First-principles data

BEEF-vdW gives AsSeI (P21/c, no. 14) (remark: it relaxed far from the starting structure) a cell volume (Z = 4) of 441.7 Å³.
LDA gives BN (F-43m) a conventional cell volume (8 atoms) of 45.84 Å³ and a volume per atom of 5.730 Å³.
r²SCAN predicts that ZrRhCuAl (F-43m, no. 216) has a cell volume (16 atoms) of 246.7 Å³.
r²SCAN gives LiAc2OsSe6 (Fm-3m, no. 225) a cell volume (40 atoms) of 961.5 Å³ and a volume per atom of 24.04 Å³.
r²SCAN predicts that ordered GaP0.25As0.25Sb0.5 (Cm, no. 8) has a conventional cell volume (16 atoms) of 401.5 Å³ and a volume per atom of 25.09 Å³.
SevenNet-l3i5 (machine-learned potential) gives ScInSi2O7 (C2, no. 5) a unit cell volume of 267.1 Å³, a number of formula units Z of 2 and a volume per atom of 12.14 Å³.
r²SCAN+rVV10 gives Ba2Mn3As3F (P4/mmm, no. 123) a volume of the conventional unit cell of 803.9 Å³, a number of formula units Z of 4 and a volume per atom of 22.33 Å³.
r²SCAN predicts that TiAgIn (F-43m, no. 216) has a volume of the conventional unit cell of 249.7 Å³, a number of formula units Z of 4 and a volume per atom of 20.81 Å³.
PET-OMat-S (machine-learned potential) gives Hf4Pt2NiPdGe4 (Cm) a unit cell volume (Z = 2) of 452.4 Å³.
CHGNet 0.3.0 (machine-learned potential) predicts that scandium trialuminide (R-3m, no. 166) has a unit-cell volume (hexagonal axes, Z = 9) of 625.4 Å³.
GGA-PBEsol predicts that Sc3InO6 (R-3, no. 148) has a unit-cell volume (hexagonal axes) of 729.1 Å³, a number of atoms in the cell of 60 and a volume per atom of 12.15 Å³.
GGA-PBEsol gives TiPd4 (I4/m, no. 87) a conventional cell volume (Z = 2) of 145.9 Å³.
r²SCAN gives LiPd2Ga (P4/mmm) a volume of the unit cell (Z = 1) of 54.40 Å³.
r²SCAN+D3(BJ) gives Hf3TiS4Se4 (Pm) a cell volume of 277.2 Å³ and a number of atoms in the cell of 12.
GGA-PBE predicts that RuNi (R-3m) has a cell volume V (hexagonal axes, Z = 3) of 74.98 Å³ and a volume per atom of 12.50 Å³.
r²SCAN gives LiHf2S4 (Fd-3m, no. 227) a conventional cell volume of 1158 Å³ and a number of formula units Z of 8.
rev-vdW-DF2 gives CsCl-type HoRh a conventional cell volume of 38.60 Å³ and a number of atoms in the cell of 2.
r²SCAN predicts that Li2BiSbS4 (P2/m) has a unit-cell volume (8 atoms) of 167.9 Å³ and a volume per atom of 20.99 Å³.
optB88-vdW predicts that Pt2Cd3Sn (R3m, no. 160) has a cell volume (hexagonal axes, 18 atoms) of 410.9 Å³ and a volume per atom of 22.83 Å³.
r²SCAN+D3(BJ) predicts that face-centered cubic argon has a unit-cell volume (4 atoms) of 141.9 Å³ and a volume per atom of 35.47 Å³.
HSE06+D3 predicts that La2H2ClI3 (P3m1, no. 156) has a unit cell volume of 228.9 Å³ and a number of formula units Z of 1.
r²SCAN predicts that Li9Y (P4/mmm) has a unit-cell volume (10 atoms) of 220.3 Å³.
r²SCAN predicts that TiCoGa (P-62m, no. 189) has a cell volume of 121.0 Å³ and a number of formula units Z of 3.
r²SCAN+D4 predicts that Li2Mo2O5(SeO3)2 (Pmn21, no. 31) has a volume of the unit cell of 2619 Å³ and a number of formula units Z of 12.